Computed values

Pt₈CoMo₂ (space group C2/m)
functional: r2SCAN meta-GGA
energy above hull: 56 meV/atom
cohesive energy: 5.80 eV/atom
states at Fermi level: 0.84 per eV per atom
unenhanced Sommerfeld coefficient: 21.9 mJ/(mol K²)
density: 18.25 g/cm³
formation energy with spin-orbit coupling: -0.205 eV/atom

Y3Bi2S (space group P-3m1)
functional: r²SCAN+rVV10
energy above hull: 68 meV/atom
cohesive energy: 5.00 eV/atom
states at Fermi level: 0.30 per eV per atom
unenhanced Sommerfeld coefficient: 4.20 mJ/(mol K²)
density: 7.22 g/cm³
formation energy with spin-orbit coupling: -1.449 eV/atom

InCuPd₂ (space group P4/mmm)
functional: r2SCAN meta-GGA
energy above hull: 16 meV/atom
cohesive energy: 4.05 eV/atom
states at Fermi level: 0.23 per eV per atom
unenhanced Sommerfeld coefficient: 2.20 mJ/(mol K²)
density: 10.65 g/cm³

IrB (space group Cmcm)
functional: r2SCAN meta-GGA
energy above hull: 0.0 meV/atom
cohesive energy: 6.92 eV/atom
states at Fermi level: 0.11 per eV per atom
unenhanced Sommerfeld coefficient: 0.50 mJ/(mol K²)
density: 14.66 g/cm³
formation energy with spin-orbit coupling: -0.232 eV/atom

GaTi₄C₂S (space group P6̄m2)
functional: r2SCAN meta-GGA
energy above hull: 7 meV/atom
cohesive energy: 6.10 eV/atom
states at Fermi level: 0.27 per eV per atom
unenhanced Sommerfeld coefficient: 5.04 mJ/(mol K²)
density: 5.04 g/cm³

Nb₂Ta₃Ti (space group Cmmm)
functional: r2SCAN meta-GGA
energy above hull: 41 meV/atom
cohesive energy: 6.87 eV/atom
states at Fermi level: 1.33 per eV per atom
unenhanced Sommerfeld coefficient: 18.78 mJ/(mol K²)
density: 12 g/cm³
formation energy with spin-orbit coupling: 0.032 eV/atom

SnIn₂La₉ (space group P4/mmm)
functional: r2SCAN meta-GGA
energy above hull: 2 meV/atom
cohesive energy: 4.06 eV/atom
states at Fermi level: 1.12 per eV per atom
unenhanced Sommerfeld coefficient: 31.7 mJ/(mol K²)
density: 6.79 g/cm³
formation energy with spin-orbit coupling: -0.444 eV/atom

AuCu3-type ThSn3 (space group Pm-3m)
functional: r2SCAN meta-GGA
energy above hull: 18 meV/atom
cohesive energy: 4.35 eV/atom
states at Fermi level: 0.69 per eV per atom
unenhanced Sommerfeld coefficient: 6.48 mJ/(mol K²)
density: 9.15 g/cm³
formation energy with spin-orbit coupling: -0.414 eV/atom
experimental value: density = 9.3 g/cm³ (L12, 298 K, X-ray powder diffraction)

Zn₈Co₄Sc (space group I4/mmm)
functional: r2SCAN meta-GGA
energy above hull: 8 meV/atom
cohesive energy: 2.82 eV/atom
states at Fermi level: 0.41 per eV per atom
unenhanced Sommerfeld coefficient: 12.5 mJ/(mol K²)
density: 7.55 g/cm³

AlMg₂Y₃ (space group P3̄m1)
functional: r2SCAN meta-GGA
energy above hull: 9 meV/atom
cohesive energy: 3.47 eV/atom
states at Fermi level: 0.83 per eV per atom
unenhanced Sommerfeld coefficient: 11.76 mJ/(mol K²)
density: 3.65 g/cm³

Fe3S (space group I-4)
functional: r2SCAN meta-GGA
energy above hull: 191 meV/atom
cohesive energy: 4.32 eV/atom
states at Fermi level: 0.35 per eV per atom
unenhanced Sommerfeld coefficient: 3.24 mJ/(mol K²)
density: 6.75 g/cm³
experimental value: density = 7.033 g/cm³ (Cr3P type, 298 K)

VTa₄Ge₃ (space group I4/mcm)
functional: r2SCAN meta-GGA
energy above hull: 10 meV/atom
cohesive energy: 6.44 eV/atom
states at Fermi level: 0.35 per eV per atom
unenhanced Sommerfeld coefficient: 6.64 mJ/(mol K²)
density: 13 g/cm³
formation energy with spin-orbit coupling: -0.427 eV/atom